DFT results

With r2SCAN, we obtain for Mg8Zn2Al (Immm) a spectral extent of optical hyperbolicity of 0.00 eV and an interband ε2 averaged over 800–2500 nm of 61.
With r2SCAN, we obtain for CaB2C2 (P4/mbm) a spectral extent of optical hyperbolicity of 0.30 eV and an interband ε2 averaged over 800–2500 nm of 5.4.
Calculations on Ba3Pd4In4 (Immm) with r2SCAN yield a spectral extent of optical hyperbolicity of 0.00 eV and an interband ε2 averaged over 800–2500 nm of 27.
With r2SCAN, we obtain for NaCd6F12 (R-3) a spectral extent of optical hyperbolicity of 0.00 eV and an interband ε2 averaged over 800–2500 nm of 1.4.